DFT results

formula & symmetry & system & method & remark & result \\
\hline
Na$_2$AgTlF$_6$ & R3, No. 146 & - & TPSS & doubtful & hole mass (harmonic mean over directions) 6.405 m_e \\
Cs3KAuCl3 & P4/mmm & - & DFT (LDA) & - & hole mass (harmonic mean over directions) 0.475 m_e; shear modulus (Hill average) 7.52 GPa; Young's modulus (Hill average) 19.86 GPa; highest zone-centre vibration of the computed cell 133.6 cm⁻¹; energy of mixing from K4AuCl3 and Cs4AuCl3 in the Pm-3m structure 24.57 meV/atom; Poisson's ratio (Hill average) 0.321 \\
RuN3O3Br & P63mc & - & rVV10 & doubtful & hole mass (harmonic mean over directions) 2.292 m_e \\
CsBaBr$_3$ & Pnma, No. 62 & - & DFT (r2SCAN) & - & hole mass (harmonic mean over directions) 1.816 m_e \\
Rb2KTcO4 & I-4 & - & WC & doubtful & hole mass (harmonic mean over directions) 5.309 m_e \\
BaScCuSe$_3$ & Cmcm, No. 63 & under uniaxial strain of +3% in the [100] direction, other dimensions fixed & DFT-PBEsol & - & hole mass (harmonic mean over directions) 0.397 m_e; energy relative to the unstrained cell 7.039 meV/atom; uniaxial stress, positive in tension 3.227 GPa \\
LiH$_3$O$_2$ & C2/m, No. 12 & - & HSE06+D3 & - & hole mass (harmonic mean over directions) 3.224 m_e \\
HgMg$_3$S$_2$Te$_2$ & R3m, No. 160 & - & AK13 & - & hole mass (harmonic mean over directions) 0.424 m_e \\
Ga2Br4ICl & Cm & - & r2SCAN+D3(BJ) & doubtful & hole mass (harmonic mean over directions) 1.390 m_e \\
Sc$_2$Al$_2$GeO$_8$ & C2/m, No. 12 & - & DFT-PBEsol & - & hole mass (harmonic mean over directions) 1.694 m_e; shear modulus (Hill average) 70.48 GPa; Young's modulus (Hill average) 183.6 GPa; highest zone-centre vibration of the computed cell 767.5 cm⁻¹; Poisson's ratio (Hill average) 0.303; longitudinal speed of sound in a polycrystal 7.707 km/s \\
CsAgSe & Cmcm, No. 63 & - & HLE17 & - & hole mass (harmonic mean over directions) 1.743 m_e \\
C7H5Br2NO2 & P-1 & -1% uniaxial strain along [010] & rVV10 & - & hole mass (harmonic mean over directions) 3.020 m_e; energy relative to the unstrained cell 0.148 meV/atom; uniaxial stress, positive in tension -0.363 GPa \\
CdMgZn3STe4 & Cm & - & DFT (r2SCAN) & - & hole mass (harmonic mean over directions) 0.298 m_e; highest zone-centre vibration of the computed cell 299.5 cm⁻¹; energy of mixing from CdZn4STe4 and CdMg4STe4 in the Imm2 structure 14.77 meV/atom \\
Ge2SSe & Pmn21 & -0.8% biaxial strain in the (010) plane & r2SCAN+rVV10 & - & hole mass (harmonic mean over directions) 0.322 m_e \\
Al$_2$SnGeO$_7$ & Cm, No. 8 & - & DFT (r2SCAN) & - & hole mass (harmonic mean over directions) 2.663 m_e \\
Li$_2$SiSe$_3$ & Imm2, No. 44 & - & DFT (LDA) & - & hole mass (harmonic mean over directions) 0.834 m_e \\